Calculated properties

formula & system & method & remark & standard deviation of the thermodynamic transition level ε(+2/+1) with respect to the VBM, over sites [eV] & standard deviation of the thermodynamic transition level ε(+1/0) with respect to the VBM, over sites [eV] & standard deviation of the thermodynamic transition level ε(+2/0) with respect to the VBM, over sites [eV] \\
\hline
glassy ZrSiO₄ & holes trapped by the film itself & HSE & this method failed its lab check; a learned potential made the glass & 0.33 & 0.10 & 0.19 \\